First-principles data

lithium metagermanate (#36)
functional: DFT-r2SCAN
cell volume: 254.9 Å³
number of formula units Z: 4

LuNpO4 (#141)
functional: DFT-HSE06
conventional cell volume (24 atoms): 291.6 Å³
volume per atom: 12.15 Å³

As3Ba5 (#193)
functional: DFT-PBEsol
volume of the unit cell (16 atoms): 582.9 Å³

Fe6In2ScSn4 (#191)
functional: DFT-r2SCAN
unit cell volume (Z = 1): 222.4 Å³

CoGeNiSi (#4)
functional: DFT (LDA)
unit-cell volume: 89.34 Å³
number of atoms in the cell: 8

rocksalt scandium monoantimonide
functional: optB86b-vdW
volume of the unit cell: 199.9 Å³
number of formula units Z: 4

CdNa2S4Si (#121)
functional: AM05
cell volume V: 331.7 Å³
number of formula units Z: 2

NaS2Y (#10)
functional: DFT-r2SCAN
unit cell volume (8 atoms): 192.3 Å³
volume per atom: 24.03 Å³